DFT results

DFT (PBEsol) run on ScSbS (P4/nmm) finished: unit cell volume (Z = 2) = 126.6 Å³
HSEsol run on C14 HfAl2 finished: unit cell volume (12 atoms) = 202.7 Å³
r²SCAN+rVV10 run on Mg3Rh2Sb4 (P3m1) finished: unit cell volume (72 atoms) = 1580 Å³
DFT (r2SCAN) run on YTh2FeSb6 (C2) finished: unit cell volume (40 atoms) = 1102 Å³
DFT (r2SCAN) run on Al5P4As (I-4) finished: unit cell volume = 419.8 Å³, number of formula units Z = 2, volume per atom = 20.99 Å³
DFT (PBEsol) run on moissanite-6H (carborundum) finished: unit cell volume = 124.0 Å³, number of formula units Z = 6, volume per atom = 10.33 Å³
DFT (r2SCAN) run on Mo3As2P (P-62c) finished: unit cell volume (12 atoms) = 186.9 Å³
DFT (r2SCAN) run on Mn3Co4Ge6 (Cmm2) finished: unit cell volume (26 atoms) = 344.8 Å³
DFT (r2SCAN) run on ZrRu2In (Cmmm) finished: unit cell volume (8 atoms) = 134.9 Å³
SevenNet-0 (machine-learned potential) run on Mg3CaO4 (Pmmm) finished: unit cell volume (8 atoms) = 86.70 Å³
CHGNet 0.3.0 (machine-learned potential) run on NaScHf2O6 (I-42m) finished: unit cell volume = 250.3 Å³, number of formula units Z = 2
DFT (r2SCAN) run on SrYF5 (C2/c) finished: unit cell volume (28 atoms) = 380.5 Å³
DFT (r2SCAN) run on CuGeTeO6 (C2) finished: unit cell volume = 194.2 Å³, number of atoms in the cell = 18, volume per atom = 10.79 Å³
r²SCAN+D4 run on Ga2Ge2SeS (R3m) finished: unit cell volume (hexagonal axes) = 417.2 Å³, number of formula units Z = 3
DFT (LDA) run on MgSrNF (R3m) (remark: doubtful: it relaxed to a cell whose proportions differ from the given one's by over 8%) finished: unit cell volume (hexagonal axes, 12 atoms) = 194.2 Å³
DFT (r2SCAN) run on Y4GaAlSi6 (P-6m2) finished: unit cell volume = 235.0 Å³, number of atoms in the cell = 12